HPbSI (C2/m) was studied in optPBE-vdW, where its cell volume V equals 439.7 Å³ and its number of atoms in the cell equals 16.

CuInZr2S6 (P-1) was studied in r²SCANh, where its unit-cell volume (20 atoms) equals 441.0 Å³.

Within GGA-PBEsol, MgZn3S2Se2 (P3m1) is found to have a volume of the conventional unit cell of 172.9 Å³, a number of formula units Z of 1 and a volume per atom of 21.62 Å³.

GaAl4As4Sb (R3m) was studied in GGA-PBEsol, where its volume of the unit cell (hexagonal axes) equals 718.2 Å³, its number of atoms in the cell equals 30 and its volume per atom equals 23.94 Å³.

Ti2FeIrSb2 (R3m) was studied in r2SCAN meta-GGA, where its unit-cell volume (hexagonal axes) equals 334.1 Å³, its number of formula units Z equals 3 and its volume per atom equals 18.56 Å³.

La2SiO5 (C2/c) was studied in r²SCAN+rVV10, where its conventional cell volume equals 969.6 Å³ and its number of formula units Z equals 8.

IrNi2GaB (P4/mmm) was studied in OFR2, where its unit-cell volume equals 58.60 Å³ and its number of atoms in the cell equals 5.

HgCdS2 (P3m1) was studied in r²SCAN+rVV10, where its cell volume V (4 atoms) equals 101.3 Å³.

Within GGA-PBEsol, V2NbCN2 (Pm) is found to have a cell volume V (Z = 1) of 60.49 Å³.

Hg2CdO3 (Cmcm) was studied in r²SCAN+rVV10, where its unit-cell volume equals 368.2 Å³ and its number of formula units Z equals 4.

Within r2SCAN meta-GGA, SrCdZnF6 (Cmc21) is found to have a cell volume V (36 atoms) of 486.4 Å³ and a volume per atom of 13.51 Å³.

SiBOF5 (P21/m) was studied in r²SCAN+rVV10, where its cell volume V (Z = 2) equals 205.0 Å³.

Within r²SCAN+rVV10, ZrTiGe (I4/mmm) is found to have a volume of the conventional unit cell (Z = 4) of 217.6 Å³ and a volume per atom of 18.13 Å³.

Within r²SCAN+rVV10, Na2CN (R3m) is found to have a unit cell volume (hexagonal axes, 12 atoms) of 258.0 Å³.

CdTa2N3 (P63/mcm) was studied in r2SCAN meta-GGA, where its conventional cell volume equals 270.0 Å³ and its number of formula units Z equals 4.

Within r2SCAN meta-GGA, C (Fd-3m) is found to have a unit-cell volume (8 atoms) of 45.24 Å³.